Computed values

With r2SCAN+rVV10, we obtain for barium diselenide (BaSe2) (C2/c) (for T = 300 K) a frequency at 50% cumulative lattice thermal conductivity of 36 1/cm and a frequency at 90% cumulative lattice thermal conductivity of 84 1/cm. With DFT-r2SCAN, we obtain for Fr2TcF6 (P-3m1) a ΔE_f of -2.85 eV per atom. With DD-r2SCANH with spin-orbit coupling, we obtain for boron subarsenide (B6As) (R-3m) a calculated E_gap of 3.56 eV. Experimentally, it has a band gap of 3.47 eV. Calculations on C14H20FNOS (P21) with r2SCAN+rVV10 yield a bandgap pressure coefficient α_P of -45.0 meV/GPa, a calculated slope of E_g versus the natural logarithm of volume of 0.49 eV, a calculated logarithmic volume derivative of the minimum direct bandgap of 0.47 eV and a hydrostatic bulk modulus of 11.0 GPa.